Computed values

Crystal  Symmetry  Functional  Remark  Result
Ca2ZnSb2  Cmc21, No. 36  HSE06 + spin-orbit coupling  -  undoped conductivity over relaxation time (c, 300 K) 9.1e-05 ×10¹⁸ per Ω m s; undoped conductivity over relaxation time (c, 600 K) 0.025 ×10¹⁸ per Ω m s; undoped conductivity over relaxation time (c, 900 K) 0.20 ×10¹⁸ per Ω m s
Ag2HgGeSeS3  Cm, No. 8  r2SCAN + spin-orbit coupling  The undoped crystal's own electrons and holes change the coefficient by 10 μV/K or more up to 10¹⁹ per cm³ at 600 K and up to 10²⁰ at 900 K, and the second set's often at heavier doping and lower temperature too. Those values, of which some even have their sign reversed, hang on the gap, and on giving electrons and holes the same relaxation time. r2SCAN usually makes a gap too narrow. HSE06 gives these bands a gap of 1.04 eV  undoped conductivity over relaxation time (third, 300 K) 0.00053 ×10¹⁸ per Ω m s; undoped conductivity over relaxation time (third, 600 K) 0.092 ×10¹⁸ per Ω m s; undoped conductivity over relaxation time (third, 900 K) 0.59 ×10¹⁸ per Ω m s
Sb2SeS2  R-3m, No. 166  HSE06 + spin-orbit coupling  -  undoped conductivity over relaxation time (a, 600 K) 0.0061 ×10¹⁸ per Ω m s; undoped conductivity over relaxation time (a, 900 K) 0.14 ×10¹⁸ per Ω m s; undoped conductivity over relaxation time (c, 600 K) 0.0017 ×10¹⁸ per Ω m s; undoped conductivity over relaxation time (c, 900 K) 0.038 ×10¹⁸ per Ω m s
2H-AgInO2  -  r2SCAN + spin-orbit coupling  The undoped crystal's own electrons and holes change the coefficient by 10 μV/K or more up to 10¹⁸ per cm³ at 600 K and up to 10¹⁹ at 900 K, and the second set's often at heavier doping and lower temperature too. Those values, of which some even have their sign reversed, hang on the gap, and on giving electrons and holes the same relaxation time. r2SCAN usually makes a gap too narrow. HSE06 gives these bands a gap of 1.64 eV  undoped conductivity over relaxation time (600 K) 0.013 ×10¹⁸ per Ω m s; undoped conductivity over relaxation time (900 K) 0.22 ×10¹⁸ per Ω m s